HfSn2SSe5 in P3m1 by GW (G₀W₀@PBE) => calculated direct gap Eg,dir 1.578 eV
InSb2S4Cl in C2/m, antisite In on the Sb sublattice, Wyckoff position 4i (0.45, 0, 0.22) by r²SCAN+rVV10 with HSE06 band edges (remark: further charges may be stable) => PL band width W(300 K) for hole capture by the -2 state 0.43 eV
PtNi2Ge4 in R-3m, (0001)-plane biaxial strain: -2.4% by DFT-LDA => calculated band gap 0.00 eV
Sc3RhPdGa3Ge in P-6 by r2SCAN meta-GGA => principal component of the electric field gradient at the palladium site 13.6 ×10²¹ V/m², asymmetry parameter η of the Pd EFG tensor 0.00, Pd quadrupolar coupling constant CQ (absolute value) 216 MHz, highest zero-field quadrupole resonance frequency of the Pd nuclei 64.9 MHz, principal component of the electric field gradient at the gallium site 6.77 ×10²¹ V/m², asymmetry parameter η of the Ga EFG tensor 0.03
KCoO2 in P4/nmm by HSE06 hybrid DFT => largest unsigned sphere-projected magnetic moment among cobalt sites 2.76 μ_B, largest unsigned sphere-projected magnetic moment among oxygen sites 0.42 μ_B
BaAg2F5 in C2/m by r²SCAN+rVV10 => electronic DOS at the Fermi energy 0.21 per eV per atom
lanthanum orthotellurate (La2TeO6) in P212121 by r2SCAN meta-GGA => 5d-projected electron count per La site in the occupied bands 1.1, band center ε_5d − E_VBM of occupied La states -2.19 eV, 4f-projected electron count per La site in the occupied bands 0.2, band center ε_4f − E_VBM of occupied La states -1.28 eV, 5s-projected electron count per Te site in the occupied bands 0.7, band center ε_5s − E_VBM of occupied Te states -8.46 eV
MnSnO4 in I41md by r²SCAN+U => Curie–Weiss θ -26 K
RuSi2 in Cmce, (100) surface, ending in Ru over 4 Si, from the bulk band edges by r2SCAN meta-GGA => E_vac − E_CBM 3.45 eV
cubic boron arsenide, (110)-plane biaxial strain: +1% by GFN1-xTB (tight binding) => energy relative to the unstrained structure 3.064 meV/atom, mean biaxial stress (tension positive) 3.688 GPa
NaZn4As3 in R-3m by r2SCAN meta-GGA (remark: without LO-TO splitting) => highest optical phonon frequency at Γ 240 cm-1
KAsIF3 in P-1 by r²SCAN shifted to the HSE06 gap => refractive index in the long-wavelength limit 1.79, high-frequency dielectric constant ε∞ 3.21, real refractive index (589 nm) 1.85, double refraction at long wavelengths 0.201, optical anisotropy Δn (589 nm) 0.242, Abbe number 19
sillenite Bi12GeO20 by r2SCAN meta-GGA => total (electronic + ionic) dielectric constant 36.8 [experimental value: static permittivity 38 (constant strain)]
BiMoN3 in C2/c by DFT (PBEsol) => onset energy of strong light absorption (abs. coeff. 10/μm) 1.730 eV, reflectance at 589 nm 40.14 %, real refractive index (589 nm) 4.142, imaginary refractive index (589 nm) 1.112, real refractive index (193 nm) 1.910, imaginary refractive index (193 nm) 2.280
RbAuPo in Cmcm by r²SCAN+rVV10 => theoretical density 7.00 g/cc, energy relative to competing phases 63 meV/atom, cohesive energy of the solid 2.91 eV/atom
La2Pd2Pt4P in I4/mmm by r2SCAN meta-GGA => mean Bader effective charge QB of La 1.67 e, mean Bader effective charge QB of Pd -0.30 e, mean Bader effective charge QB of Pt -0.71 e, mean Bader effective charge QB of P 0.11 e